Simulation summary

BaBiSe2F (P4/nmm) by r2SCAN+rVV10 (remark: has imaginary modes) => softest phonon mode frequency (negative if unstable) -77 cm⁻¹, highest phonon frequency ω_max 352 cm⁻¹, highest Γ-point LO phonon wavenumber 352 cm⁻¹
V4Cr3Ru (Pmmm) by r2SCAN => volume scaling exponent of the magnetic moment 4.79, bulk modulus 156 GPa
Ac2Zn6Si3 (P-62m) by r2SCAN => interband contribution to ε_2 at 3 eV 25, interband contribution to ε_2 at 5 eV 7.1
Sr2MnF6 (Cmce) by HSE06 => net magnetization 0.56 μB/atom